DFT results

Mn₄EuP₁₂ (Im-3, no. 204) by PBE+U → unit cell volume (Z = 2) 505.2 Å³, volume per atom 14.86 Å³
SnCdNi₂Y₄ (I4/mcm, no. 140) by DFT-r2SCAN → unit cell volume (32 atoms) 774.7 Å³, volume per atom 24.21 Å³
Lu3O (R-3c) by DFT-r2SCAN → cell volume (hexagonal axes) 504.6 Å³, number of formula units Z 6, volume per atom 21.02 Å³
AlLaSiH (P4/nmm, no. 129) by DFT-r2SCAN → volume of the conventional unit cell (Z = 2) 141.0 Å³
AlIr₂TaSr (I-4m2, no. 119) by PET-OMat-S (machine-learned potential) → unit-cell volume 203.2 Å³, number of formula units Z 2, volume per atom 20.32 Å³
Pd₂YSr (Pm, no. 6) by DFT-PBEsol (remark: doubtful: it relaxed to a cell whose proportions differ from the given one's by over 8%) → unit cell volume (4 atoms) 95.23 Å³
TiNbMoRu (F-43m) by DFT-PBEsol → unit-cell volume 243.7 Å³, number of atoms in the cell 16, volume per atom 15.23 Å³
K4Ag2AsBi (Amm2) by DFT-PBEsol → cell volume (Z = 2) 510.6 Å³, volume per atom 31.91 Å³
NaLuSe2 (R-3m) by HSEsol → unit cell volume (hexagonal axes) 289.7 Å³, number of formula units Z 3
ferroelectric LiNbO3 (R3c) by WC → unit cell volume (hexagonal axes) 319.0 Å³, number of formula units Z 6
Al₃Ga₂RuSc₃ (P-62m, no. 189) by MACE-MPA-0 (machine-learned potential) → volume of the conventional unit cell 159.1 Å³, number of formula units Z 1
AlAgRhTi (I-4m2, no. 119) by HSE12s → volume of the conventional unit cell 121.1 Å³, number of formula units Z 2